Within DFT (PBEsol), tetragonal ordered Al0.5Ga0.5NbSb in P-4m2, #115 is found to have a lowest optical phonon at the zone centre (negative if imaginary) of 100.1 cm⁻¹.
The (111) surface of Nb3Mn20C6 in Fm-3m was studied in DFT (r2SCAN), where its surface energy equals 1.64 J/m2.